DFT results

Formula	Symmetry	System	Method	Remark	Result
Ti5VC6	C2/m	-	r2SCAN, harmonic, at constant volume	-	C_V(298 K) from r2SCAN harmonic phonons 204 J/(mol K)
CoHfSi2Zr	#119	-	PBEsol+DMFT	-	Sommerfeld coefficient γ 21.080 mJ/(mol K²)
La2OS2	#36	-	DFT-r2SCAN	-	constant-volume heat capacity at 50 K 31.0 J/(mol K); constant-volume heat capacity at 100 K 70.0 J/(mol K); constant-volume heat capacity at 200 K 103.5 J/(mol K); constant-volume heat capacity at 298 K 114.0 J/(mol K); constant-volume heat capacity at 600 K 122.0 J/(mol K); constant-volume heat capacity at 1000 K 123.5 J/(mol K)
Cs2RbIrCl6	Fm-3m	-	r2SCAN+rVV10	-	constant-volume heat capacity at 50 K 121 J/(mol K); constant-volume heat capacity at 100 K 179 J/(mol K); constant-volume heat capacity at 200 K 223 J/(mol K); constant-volume heat capacity at 298 K 236 J/(mol K); constant-volume heat capacity at 600 K 246 J/(mol K); constant-volume heat capacity at 1000 K 248 J/(mol K)
Ti5In4Ga	P4/mmm	-	DFT-r2SCAN	-	E above hull 15 meV per atom; E_coh 3.90 eV per atom; total DOS at the Fermi energy 0.52 per eV per atom; bare Sommerfeld coefficient 12.2 mJ/(mol K²); crystal density 6.93 g cm⁻³
Ni5Sb2 phase	-	-	DFT-r2SCAN	-	(V_compound − V_elements)/V_elements -19.6 %; formation enthalpy -84.7 kJ/mol; ΔE vs. competing phases 13.3 kJ/mol; Young's modulus of elasticity 156 GPa; bulk modulus B 165 GPa; rigidity modulus 58 GPa
Al2Si3U3	#108	-	DFT-r2SCAN	-	E above hull 7 meV per atom; E_coh 5.07 eV per atom; total DOS at the Fermi energy 0.62 per eV per atom; bare Sommerfeld coefficient 11.76 mJ/(mol K²); crystal density 8.54 g cm⁻³; spin-orbit-corrected formation energy per atom -0.386 eV per atom
CoHf2LaN4	#71	-	PET-OMat, harmonic, at constant volume, on a structure that the potential relaxed and DFT didn't	-	harmonic vibrational heat capacity at T = 298 K using a machine-learning force field (MLFF) 158.4 J/(mol K)
Cu3Ni2	#166	-	DFT-r2SCAN	-	E above hull 25 meV per atom; E_coh 4.17 eV per atom; total DOS at the Fermi energy 0.85 per eV per atom; bare Sommerfeld coefficient 10.00 mJ/(mol K²); crystal density 9.27 g cm⁻³
CGaNb2 MAX phase	-	-	PBEsol+DMFT	-	Sommerfeld coefficient γ 4.584 mJ/(mol K²)
I6PbTh	#163	-	r2SCAN+rVV10	-	vibrational contribution to the entropy at 50 K 132.0 J/(mol K); vibrational contribution to the entropy at 100 K 245.6 J/(mol K); vibrational contribution to the entropy at 200 K 376.0 J/(mol K); vibrational contribution to the entropy at 298 K 454.4 J/(mol K); vibrational contribution to the entropy at 600 K 592.8 J/(mol K); vibrational contribution to the entropy at 1000 K 695.2 J/(mol K)
amorphous Zr60Si27Sr13 oxide	-	-	r2SCAN+rVV10	a learned potential made the glass	lattice vibrational entropy at 300 K 2.20 k_B per atom; zero-point energy per atom 76.3 meV per atom
In3Rh4Y	#166	-	ab initio molecular dynamics (r2SCAN, at a learned potential's melting point)	-	AIMD enthalpy change on melting 227.2 kJ/mol; (V_liquid − V_solid)/V_solid at T_m 11.4 %; volume of the solid at the calculated melting point from ab initio molecular dynamics 18.36 Å^3/atom; AIMD liquid density at the calculated melting point 8.58 g cm⁻³; mean self-diffusion coefficient D of the liquid at the calculated melting temperature from ab initio molecular dynamics 1.3 10⁻⁵ cm²/s; AIMD density of states at the Fermi level of the liquid at the calculated melting point 0.70 per eV and atom
CoGa	C2/m	-	DFT-r2SCAN	-	E above hull 53 meV per atom; E_coh 3.92 eV per atom; total DOS at the Fermi energy 0.38 per eV per atom; bare Sommerfeld coefficient 1.78 mJ/(mol K²); crystal density 8.94 g cm⁻³
Cu2HgS2Se2Si	#42	-	DFT-PBEsol	-	lowest optical phonon frequency at Γ (imaginary shown as negative) 31.62 cm⁻¹; mean linear expansion coefficient α at 300 K 7.872 ×10⁻⁶ K⁻¹; macroscopic Grüneisen parameter at 300 K 0.955; isobaric heat capacity at 300 K 183.60 J/(mol K); absolute entropy at 298.15 K 280.08 J/(mol K)
Ho2Rh3Sn5	#36	-	DFT-r2SCAN	4f levels left out	E above hull 0.0 meV per atom; total DOS at the Fermi energy 0.39 per eV per atom; bare Sommerfeld coefficient 9.2 mJ/(mol K²); crystal density 9.83 g cm⁻³; spin-orbit-corrected formation energy per atom -0.747 eV per atom
Mg3MnNi3O8	#166	-	r2SCAN+U	-	constant-volume heat capacity at 50 K 16 J/(mol K); constant-volume heat capacity at 100 K 80 J/(mol K); constant-volume heat capacity at 200 K 210 J/(mol K); constant-volume heat capacity at 298 K 280 J/(mol K); constant-volume heat capacity at 600 K 346 J/(mol K); constant-volume heat capacity at 1000 K 363 J/(mol K)
C3Ga3Ta4Ti2	#15	-	DFT-r2SCAN	-	E above hull 0.0 meV per atom; E_coh 6.76 eV per atom; total DOS at the Fermi energy 0.29 per eV per atom; bare Sommerfeld coefficient 8.2 mJ/(mol K²); crystal density 10.58 g cm⁻³; spin-orbit-corrected formation energy per atom -0.713 eV per atom
Co4HfIn4Ni4Zr3	#215	-	PBEsol+DMFT	-	Sommerfeld coefficient γ 77.31 mJ/(mol K²)
In4La3Mg4	#71	-	DFT-r2SCAN	-	E above hull 0.0 meV per atom; E_coh 3.09 eV per atom; total DOS at the Fermi energy 0.32 per eV per atom; bare Sommerfeld coefficient 8.4 mJ/(mol K²); crystal density 5.36 g cm⁻³
Cs3PaPu2Se6	#12	-	r2SCAN+rVV10	-	E above hull 0.0 meV per atom; E_coh 4.50 eV per atom; total DOS at the Fermi energy 0.83 per eV per atom; bare Sommerfeld coefficient 23.3 mJ/(mol K²); crystal density 6.52 g cm⁻³; spin-orbit-corrected formation energy per atom -1.737 eV per atom
L12 Co3Pd(111) surface	-	d_slab = 8.3 Å	PBEsol+DMFT	-	Sommerfeld coefficient γ 152.96 mJ/(mol K²)
Al2N4ScY	#10	-	DFT-r2SCAN	-	lowest optical phonon frequency at Γ (imaginary shown as negative) 118.4 cm⁻¹; mean linear expansion coefficient α at 300 K 8.984 ×10⁻⁶ K⁻¹; macroscopic Grüneisen parameter at 300 K 2.042; isobaric heat capacity at 300 K 150.32 J/(mol K); absolute entropy at 298.15 K 123.44 J/(mol K)
GeIrMg4	#15	-	DFT-r2SCAN	-	E above hull 146 meV per atom; E_coh 3.22 eV per atom; total DOS at the Fermi energy 0.54 per eV per atom; bare Sommerfeld coefficient 7.62 mJ/(mol K²); crystal density 4.87 g cm⁻³; spin-orbit-corrected formation energy per atom -0.243 eV per atom
GaInS2Se	#36	-	r2SCAN+rVV10	-	vibrational contribution to the entropy at 50 K 20.5 J/(mol K); vibrational contribution to the entropy at 100 K 57.5 J/(mol K); vibrational contribution to the entropy at 200 K 120.0 J/(mol K); vibrational contribution to the entropy at 298 K 164.0 J/(mol K); vibrational contribution to the entropy at 600 K 247.0 J/(mol K); vibrational contribution to the entropy at 1000 K 310.0 J/(mol K)
C2Nb2V	#12	-	r2SCAN+DMFT at 600 K with a fixed double counting	-	relative DMFT spectral weight of the magnetic ions at the poorer gap edge (taken as 0 for no gap or a gap set by a wide band) 0.00 %; electronic heat capacity coefficient by DMFT 5.45 mJ/(mol K²)
Ir7Ni5	#25	-	PBEsol+DMFT	-	Sommerfeld coefficient γ 48.07 mJ/(mol K²)
CaIn4Ir	#63	-	DFT-r2SCAN	-	E above hull 24 meV per atom; E_coh 3.58 eV per atom; total DOS at the Fermi energy 0.42 per eV per atom; bare Sommerfeld coefficient 5.94 mJ/(mol K²); crystal density 8.19 g cm⁻³; spin-orbit-corrected formation energy per atom -0.439 eV per atom
CoIr8Rh2	#12	-	PBEsol+DMFT	-	Sommerfeld coefficient γ 35.85 mJ/(mol K²)
CuNbTe2	#11	-	DFT-r2SCAN	-	E above hull 24 meV per atom; E_coh 4.12 eV per atom; total DOS at the Fermi energy 0.34 per eV per atom; bare Sommerfeld coefficient 3.20 mJ/(mol K²); crystal density 7.53 g cm⁻³; spin-orbit-corrected formation energy per atom -0.392 eV per atom
MnO6TeTi	#163	-	r2SCAN+U	-	constant-volume heat capacity at 50 K 21.6 J/(mol K); constant-volume heat capacity at 100 K 61.2 J/(mol K); constant-volume heat capacity at 200 K 126.0 J/(mol K); constant-volume heat capacity at 298 K 164.7 J/(mol K); constant-volume heat capacity at 600 K 206.1 J/(mol K); constant-volume heat capacity at 1000 K 217.8 J/(mol K)
Co9LaY2	#166	-	DFT-r2SCAN	-	E above hull 72 meV per atom; E_coh 4.59 eV per atom; total DOS at the Fermi energy 0.86 per eV per atom; bare Sommerfeld coefficient 24.2 mJ/(mol K²); crystal density 7.76 g cm⁻³